{"compound": "Immm Na2PtO2(011) on R-3c Al2O3(01-12)", "method": "r2SCAN+rVV10 with HSE06 band edges", "VBO (film − the substrate) [eV]": 2.97, "CBO (film − the substrate) [eV]": -2.04}
{"compound": "orthorhombic Pd3La4Ge", "space_group": "Pmm2, No. 25", "method": "r2SCAN meta-GGA", "R at λ = 450 nm [%]": 43, "R at λ = 550 nm [%]": 49, "R at λ = 633 nm [%]": 52, "R at λ = 650 nm [%]": 53}
{"compound": "LiRhPtGa", "space_group": "F-43m", "method": "r2SCAN meta-GGA", "first-neighbor distance r(Li–Pt) [Å]": 2.57, "first-neighbor distance r(Li–Rh) [Å]": 2.57, "first-neighbor distance r(Rh–Ga) [Å]": 2.57}
{"compound": "cubic RuMn4Ta", "space_group": "F-43m, No. 216", "system": "+2% (111) biaxial strain", "method": "BEEF-vdW", "calculated band gap [eV]": 0.00}